First-principles data

With HSE06 + spin-orbit coupling, we obtain for electrons in Cs2Al2O(PO4)2 in P-1 a Seebeck coefficient at 600 K (doping 1e+18 per cm³) of -482 μV/K, a Seebeck coefficient at 600 K (doping 1e+19 per cm³) of -287 μV/K and a Seebeck coefficient at 600 K (doping 1e+20 per cm³) of -116 μV/K.
With HSE06, we obtain for a missing O atom (V_{O}) in monoclinic Bi2O9Sr4 in P21/c (4e site (0.09, 0.21, 0.55)) (remark: further charges may be stable) a transition level above valence band (+2/0) of 1.66 eV and a transition level below conduction band (+2/0) of 0.70 eV.
With WC, we obtain for a (001) film of Co2Pt (about 11 Å thick, with Ni for the outermost Co) a theoretical band gap of 0.0 eV.
Calculations on hexagonal Mg2O8Ti3 in P63mc with r2SCAN with HSE06 band edges (remark: only lower bounds) yield a p type limit above valence band of 2.70 eV and a n type limit below conduction band of 0.09 eV.
Calculations on monoclinic AcCs3Sm2Te6 in C2/m with r2SCAN+rVV10 yield a volume of 42 Å³ per atom.
Calculations on monoclinic AuMoTa in P21/m with r²SCAN yield a mean Bader charge (Ta) of 1.02 e, a mean Bader charge (Mo) of -0.18 e and a mean Bader charge (Au) of -0.85 e.
Calculations on cubic CdNi4Sc in F-43m (ε_[001] = +2%, uniaxial) with MACE-MPA-0 (machine-learned potential) yield a lowest optical phonon at the zone centre (negative if imaginary) of 111.8 cm⁻¹.
Calculations on orthorhombic Mg14SnZr in Amm2 with r²SCAN yield a states at the Fermi level of 0.44 per eV per atom.
With r²SCAN, we obtain for Au on an Al2O3 substrate (remark: a learned potential made the glass) a work function of the parted electrode of 5.136 eV and a unrelaxed work of separation of 0.398 J/m².
Calculations on triclinic Li4P2PdS8 in P-1 with r2SCAN + spin-orbit coupling yield a r2SCAN gap with the coupling of 1.85 eV.
With r²SCAN, we obtain for hexagonal Ge2Nb3SiTi3 in P-62m a shear modulus of 89.9 GPa, a Young's modulus of 230 GPa, a Poisson ratio of 0.28, a density of 6.77 g/cm³, a hydrostatic bulk modulus of 172 GPa and a universal anisotropy index of 0.12.
Calculations on hexagonal CoTi5 in P63/mmc with r²SCAN yield a bulk modulus of 123 GPa.